First-principles data

- tetragonal CoLu4B13 (space group #128): DFT-r2SCAN V_zz at the Lu nucleus -13.4 ×10²¹ V/m², lutetium electric field gradient (EFG) asymmetry parameter 0.33, magnitude of C_Q(Lu) 1127 MHz, frequency of the uppermost Lu NQR line 239 MHz, V_zz at the Co nucleus 8.51 ×10²¹ V/m², cobalt electric field gradient (EFG) asymmetry parameter 0.00
- Ba5CaAu3 (space group P2/m): DFT-r2SCAN V_zz at the Ca nucleus 2.83 ×10²¹ V/m², calcium electric field gradient (EFG) asymmetry parameter 0.55, magnitude of C_Q(Ca) 2.79 MHz, frequency of the uppermost Ca NQR line 0.579 MHz
- tetragonal Ga2Ir2Ba (space group #139): DFT-r2SCAN V_zz at the Ba nucleus -16.9 ×10²¹ V/m², barium electric field gradient (EFG) asymmetry parameter 0.00, magnitude of C_Q(Ba) 96.6 MHz, frequency of the uppermost Ba NQR line 48.3 MHz, V_zz at the Ga nucleus 3.75 ×10²¹ V/m², gallium electric field gradient (EFG) asymmetry parameter 0.00
- triclinic C24H28F10N2O6 (space group #2): r²SCAN+rVV10 V_zz at the N nucleus -8.59 ×10²¹ V/m², nitrogen electric field gradient (EFG) asymmetry parameter 0.42, magnitude of C_Q(N) 4.24 MHz, frequency of the uppermost N NQR line 3.63 MHz
- rhombohedral silver orthoborate (Ag3BO3) (space group #167): DFT-r2SCAN V_zz at the O nucleus -7.48 ×10²¹ V/m², oxygen electric field gradient (EFG) asymmetry parameter 0.41, magnitude of C_Q(O) 4.63 MHz, frequency of the uppermost O NQR line 1.35 MHz
- tetragonal InPt5P (space group #123): DFT-r2SCAN V_zz at the In nucleus 2.34 ×10²¹ V/m², indium electric field gradient (EFG) asymmetry parameter 0.00, magnitude of C_Q(In) 43.7 MHz, frequency of the uppermost In NQR line 7.28 MHz, V_zz at the P nucleus 0.80 ×10²¹ V/m², phosphorus electric field gradient (EFG) asymmetry parameter 0.00
- rhombohedral VTlF2 (space group #166): r²SCAN+U+rVV10 V_zz at the F nucleus -4.07 ×10²¹ V/m², fluorine electric field gradient (EFG) asymmetry parameter 0.07
- monoclinic Bi4In2LaBa2 (space group #12): r²SCAN+rVV10 V_zz at the Ba nucleus -1.75 ×10²¹ V/m², barium electric field gradient (EFG) asymmetry parameter 0.43, magnitude of C_Q(Ba) 9.97 MHz, frequency of the uppermost Ba NQR line 5.14 MHz, V_zz at the La nucleus 6.57 ×10²¹ V/m², lanthanum electric field gradient (EFG) asymmetry parameter 0.26
- orthorhombic Al2AuBa (space group #63): DFT-r2SCAN V_zz at the Ba nucleus 14.4 ×10²¹ V/m², barium electric field gradient (EFG) asymmetry parameter 0.71, magnitude of C_Q(Ba) 82.2 MHz, frequency of the uppermost Ba NQR line 44.5 MHz, V_zz at the Al nucleus 1.93 ×10²¹ V/m², aluminum electric field gradient (EFG) asymmetry parameter 0.07
- orthorhombic Hg2GeO4 (space group #70): DFT-r2SCAN V_zz at the Ge nucleus 1.43 ×10²¹ V/m², magnitude of C_Q(Ge) 6.77 MHz, frequency of the uppermost Ge NQR line 1.10 MHz, V_zz at the O nucleus 10.4 ×10²¹ V/m², oxygen electric field gradient (EFG) asymmetry parameter 0.85
- Rh2InGa (space group P4/mmm): DFT-r2SCAN V_zz at the Rh nucleus -2.10 ×10²¹ V/m², rhodium electric field gradient (EFG) asymmetry parameter 0.97, V_zz at the In nucleus -3.56 ×10²¹ V/m², indium electric field gradient (EFG) asymmetry parameter 0.00, magnitude of C_Q(In) 66.5 MHz, frequency of the uppermost In NQR line 11.1 MHz
- Li2BaS2 (space group I4/mmm): DFT-r2SCAN V_zz at the Li nucleus -0.008 ×10²¹ V/m², lithium electric field gradient (EFG) asymmetry parameter 0.00, magnitude of C_Q(Li) 0.0082 MHz, frequency of the uppermost Li NQR line 0.0041 MHz, V_zz at the Ba nucleus -0.78 ×10²¹ V/m², barium electric field gradient (EFG) asymmetry parameter 0.00
- orthorhombic RhNbP2 (space group #62): DFT-r2SCAN V_zz at the Nb nucleus -2.90 ×10²¹ V/m², niobium electric field gradient (EFG) asymmetry parameter 0.42, magnitude of C_Q(Nb) 22.5 MHz, frequency of the uppermost Nb NQR line 3.69 MHz, V_zz at the Rh nucleus -3.90 ×10²¹ V/m², rhodium electric field gradient (EFG) asymmetry parameter 0.78
- rhombohedral Ag3Rb2FrP2 (space group #166): r²SCAN+rVV10 V_zz at the Fr nucleus -11.8 ×10²¹ V/m², francium electric field gradient (EFG) asymmetry parameter 0.00, V_zz at the Rb nucleus 1.32 ×10²¹ V/m², rubidium electric field gradient (EFG) asymmetry parameter 0.00, magnitude of C_Q(Rb) 4.25 MHz, frequency of the uppermost Rb NQR line 2.12 MHz
- tetragonal Sn4GaPd3Y2 (space group #115): DFT-r2SCAN V_zz at the Y nucleus 5.10 ×10²¹ V/m², yttrium electric field gradient (EFG) asymmetry parameter 0.07, V_zz at the Ga nucleus -3.02 ×10²¹ V/m², gallium electric field gradient (EFG) asymmetry parameter 0.00, magnitude of C_Q(Ga) 12.5 MHz, frequency of the uppermost Ga NQR line 6.24 MHz
- orthorhombic Pt3PdV2 (space group #65): DFT-r2SCAN V_zz at the V nucleus 3.41 ×10²¹ V/m², magnitude of C_Q(V) 4.29 MHz, frequency of the uppermost V NQR line 0.918 MHz, V_zz at the Pd nucleus -4.48 ×10²¹ V/m², palladium electric field gradient (EFG) asymmetry parameter 0.70
- Ti2V2C3 (space group C2/m): DFT-r2SCAN V_zz at the Ti nucleus 3.80 ×10²¹ V/m², titanium electric field gradient (EFG) asymmetry parameter 0.90, magnitude of C_Q(Ti) 22.7 MHz, frequency of the uppermost Ti NQR line 4.44 MHz, V_zz at the V nucleus -5.78 ×10²¹ V/m², vanadium electric field gradient (EFG) asymmetry parameter 0.49
- tetragonal SnZn2Ir4Ge (space group #123): DFT-r2SCAN V_zz at the Sn nucleus -5.58 ×10²¹ V/m², tin electric field gradient (EFG) asymmetry parameter 0.00, V_zz at the Ge nucleus -1.41 ×10²¹ V/m², germanium electric field gradient (EFG) asymmetry parameter 0.00, magnitude of C_Q(Ge) 6.66 MHz, frequency of the uppermost Ge NQR line 1.11 MHz
- rhombohedral Bi6PbMg8 (space group #148): r²SCAN+rVV10 V_zz at the Pb nucleus 0.32 ×10²¹ V/m², lead electric field gradient (EFG) asymmetry parameter 0.00, V_zz at the Bi nucleus -10.6 ×10²¹ V/m², bismuth electric field gradient (EFG) asymmetry parameter 0.78, magnitude of C_Q(Bi) 108 MHz, frequency of the uppermost Bi NQR line 17.1 MHz
- trigonal CrZrAs2 (space group #164): DFT-r2SCAN V_zz at the Zr nucleus -6.94 ×10²¹ V/m², zirconium electric field gradient (EFG) asymmetry parameter 0.00, magnitude of C_Q(Zr) 29.5 MHz, frequency of the uppermost Zr NQR line 8.86 MHz, V_zz at the Cr nucleus -1.50 ×10²¹ V/m², chromium electric field gradient (EFG) asymmetry parameter 0.00
- rhombohedral ScTlTe2 (space group #166): r²SCAN+rVV10 V_zz at the Te nucleus 3.44 ×10²¹ V/m², tellurium electric field gradient (EFG) asymmetry parameter 0.00
- monoclinic VFeLiSe3 (space group #11): DFT-r2SCAN V_zz at the V nucleus -4.36 ×10²¹ V/m², vanadium electric field gradient (EFG) asymmetry parameter 0.48, magnitude of C_Q(V) 5.49 MHz, frequency of the uppermost V NQR line 1.15 MHz
- tetragonal GaAuZr4 (space group #124): DFT-r2SCAN V_zz at the Zr nucleus 6.61 ×10²¹ V/m², zirconium electric field gradient (EFG) asymmetry parameter 0.21, magnitude of C_Q(Zr) 28.1 MHz, frequency of the uppermost Zr NQR line 8.36 MHz, V_zz at the Ga nucleus 7.31 ×10²¹ V/m², gallium electric field gradient (EFG) asymmetry parameter 0.00
- C6H11NO3 (space group P21): r²SCAN+rVV10 V_zz at the N nucleus -3.73 ×10²¹ V/m², nitrogen electric field gradient (EFG) asymmetry parameter 0.10, magnitude of C_Q(N) 1.85 MHz, frequency of the uppermost N NQR line 1.43 MHz
- Ba2(ClO2)4·7H2O (space group C2/c): r²SCAN+rVV10 V_zz at the Ba nucleus -4.20 ×10²¹ V/m², barium electric field gradient (EFG) asymmetry parameter 0.59, magnitude of C_Q(Ba) 24.0 MHz, frequency of the uppermost Ba NQR line 12.7 MHz
- KAl(CO3)(OH)2 (space group Cmcm): DFT-r2SCAN V_zz at the K nucleus 2.46 ×10²¹ V/m², potassium electric field gradient (EFG) asymmetry parameter 0.20, magnitude of C_Q(K) 3.59 MHz, frequency of the uppermost K NQR line 1.81 MHz, V_zz at the Al nucleus 1.14 ×10²¹ V/m², aluminum electric field gradient (EFG) asymmetry parameter 0.60
- YCuF5 (space group C2/c): r²SCAN+U V_zz at the Y nucleus 1.89 ×10²¹ V/m², yttrium electric field gradient (EFG) asymmetry parameter 0.81, V_zz at the Cu nucleus -21.8 ×10²¹ V/m², copper electric field gradient (EFG) asymmetry parameter 0.79, magnitude of C_Q(Cu) 116 MHz, frequency of the uppermost Cu NQR line 63.7 MHz
- cubic Zn4Na3F12 (space group #204): DFT-r2SCAN V_zz at the Na nucleus 1.68 ×10²¹ V/m², sodium electric field gradient (EFG) asymmetry parameter 0.30, magnitude of C_Q(Na) 4.22 MHz, frequency of the uppermost Na NQR line 2.14 MHz, V_zz at the Zn nucleus 0.75 ×10²¹ V/m², zinc electric field gradient (EFG) asymmetry parameter 0.00
- tetragonal RhRuYbGe2 (space group #119): DFT-r2SCAN V_zz at the Ru nucleus 1.12 ×10²¹ V/m², ruthenium electric field gradient (EFG) asymmetry parameter 0.00, magnitude of C_Q(Ru) 12.4 MHz, frequency of the uppermost Ru NQR line 3.73 MHz, V_zz at the Rh nucleus 3.35 ×10²¹ V/m², rhodium electric field gradient (EFG) asymmetry parameter 0.00
- Fe5Ga (space group C2/m): DFT-r2SCAN V_zz at the Ga nucleus 0.33 ×10²¹ V/m², gallium electric field gradient (EFG) asymmetry parameter 0.86, magnitude of C_Q(Ga) 1.36 MHz, frequency of the uppermost Ga NQR line 0.756 MHz
- tetragonal Ag2SmGe2 (space group #139): DFT-r2SCAN V_zz at the Ag nucleus -3.26 ×10²¹ V/m², silver electric field gradient (EFG) asymmetry parameter 0.00, V_zz at the Ge nucleus 5.01 ×10²¹ V/m², germanium electric field gradient (EFG) asymmetry parameter 0.00, magnitude of C_Q(Ge) 23.7 MHz, frequency of the uppermost Ge NQR line 3.95 MHz
- triclinic C10H24CdCl2N4S2 (space group #2): r²SCAN+rVV10 V_zz at the Cl nucleus 5.73 ×10²¹ V/m², chlorine electric field gradient (EFG) asymmetry parameter 0.42, magnitude of C_Q(Cl) 11.3 MHz, frequency of the uppermost Cl NQR line 5.82 MHz